crystal, space group, functional, result
FrRbAs3, Fmmm, HSE06, calculated smallest direct gap 0.95 eV; calculated energy gap including spin-orbit interaction 0.85 eV; calculated lowest direct energy gap with spin–orbit effects 0.94 eV
CaGe(BO₃)₂, "R-3, No. 148", HSE06, calculated smallest direct gap 6.94 eV; calculated energy gap including spin-orbit interaction 6.70 eV
USn2Se4, Pbam, HSE06, calculated smallest direct gap 1.57 eV
Cs₃MoF₈, "I-42m, No. 121", HSE06, calculated smallest direct gap 3.81 eV
Cs₃ReO₅, "Cmcm, No. 63", r2SCAN, calculated smallest direct gap 3.09 eV; calculated energy gap including spin-orbit interaction 3.03 eV
Ag2As2O7, C2/c, HSE06, calculated smallest direct gap 2.21 eV
NaGaTe2, I-42d, HSE06+D3, calculated smallest direct gap 2.40 eV; calculated energy gap including spin-orbit interaction 2.22 eV; density 4.66 g/cm3; decomposition energy (negative if stable) 59 meV atom⁻¹
Mg₂Be₃Te₅, "P2₁, No. 4", HSE06, calculated smallest direct gap 3.43 eV
TlInMo₂O₈, "Pnma, No. 62", HSE06, calculated smallest direct gap 5.01 eV; calculated energy gap including spin-orbit interaction 4.88 eV; calculated lowest direct energy gap with spin–orbit effects 5.00 eV
GaNbVO6, P42nm, HSE06, calculated smallest direct gap 3.04 eV
C21H15FO2, P21, HSE06, calculated smallest direct gap 3.90 eV; calculated energy gap including spin-orbit interaction 3.88 eV
C₁₀H₁₆N₂O₈Pd, "P1, No. 1", HSE06, calculated smallest direct gap 4.60 eV; calculated energy gap including spin-orbit interaction 4.52 eV